Calculated properties

Calculations on Ge₄Te₃Se (P2/c) with r2SCAN+rVV10 yield a volume of the unit cell (16 atoms) of 413.9 Å³. With HSE, we obtain for MgCdSeTe (R3m) a volume of the conventional unit cell (hexagonal axes) of 370.0 Å³ and a number of formula units Z of 3. With r2SCAN+U, we obtain for NaMoSbO₆ (P6₃) a conventional cell volume of 264.1 Å³ and a number of atoms in the cell of 18. With GGA-PBE, we obtain for MgZn₅S₆ (Pmm2) a conventional cell volume of 250.0 Å³ and a number of formula units Z of 1. With HSEsol, we obtain for Cu₂Ga₂Te₃Se (C2) a unit cell volume of 404.2 Å³ and a number of formula units Z of 2. Calculations on Ti₂GaC (R3̄m) with HSE yield a unit-cell volume (hexagonal axes) of 161.9 Å³, a number of atoms in the cell of 12 and a volume per atom of 13.49 Å³. Calculations on ZnCd₂Ge₃As₆ (C2) with HSE yield a volume of the conventional unit cell of 588.6 Å³ and a number of atoms in the cell of 24. With AM05, we obtain for BaRhInSn (R3m) a unit cell volume (hexagonal axes, 12 atoms) of 331.5 Å³. With OFR2, we obtain for LaNi₂Ag₃ (P6/mmm) a unit cell volume of 106.0 Å³ and a number of formula units Z of 1. With SevenNet-l3i5 (machine-learned potential), we obtain for TaSbSe₅ (Cmcm) a unit cell volume of 1236 Å³ and a number of atoms in the cell of 28. With r2SCAN+D3(BJ), we obtain for C₇H₁₂Cl₆N₆O₆ (C2) a unit-cell volume (Z = 2) of 866.8 Å³ and a volume per atom of 11.71 Å³. With r²SCAN, we obtain for LaPt₃P (I4mm) a unit cell volume of 183.3 Å³ and a number of formula units Z of 2. Calculations on Sn₂PtS₃Se₃ (Cm) with vdW-DF2 yield a conventional cell volume (18 atoms) of 469.0 Å³. With r2SCAN+U, we obtain for CsGdCoO₃ (Cmcm) a unit cell volume of 446.2 Å³, a number of formula units Z of 4 and a volume per atom of 18.59 Å³. With r²SCAN, we obtain for CrV15Si8O56 (P1) a conventional cell volume (Z = 1) of 1078 Å³. Calculations on Li₂BN₂ (Immm) with r²SCAN yield a volume of the conventional unit cell of 115.5 Å³ and a number of atoms in the cell of 10. Calculations on CsInBr2 (C2/c) with DFT-LDA (remark: doubtful: it relaxed to a cell whose proportions differ from the given one's by over 8%) yield a unit cell volume of 574.2 Å³ and a number of formula units Z of 4. With AM05, we obtain for MgLa₂YN (P4/mmm) a cell volume V (5 atoms) of 123.1 Å³. Calculations on Fe₈Sb₂O₁₅ (R32) with r2SCAN+U yield a unit cell volume (hexagonal axes) of 936.8 Å³, a number of formula units Z of 3 and a volume per atom of 12.49 Å³. Calculations on NaPbF₃ (Cmcm) with r2SCAN+rVV10 yield a unit cell volume (Z = 4) of 292.8 Å³. With r2SCAN+rVV10, we obtain for Rb₃AuS₂ (R3̄c) a volume of the unit cell (hexagonal axes) of 1249 Å³ and a number of formula units Z of 6. With r2SCAN+rVV10, we obtain for KGeO₆I (P312) a unit cell volume (9 atoms) of 129.8 Å³. With GGA-PBEsol, we obtain for RbNa₂AuO₂ (Pnnm) a unit cell volume (Z = 2) of 225.6 Å³. With r²SCAN, we obtain for CaMg2As2 (P-3m1) a cell volume of 116.5 Å³ and a number of atoms in the cell of 5.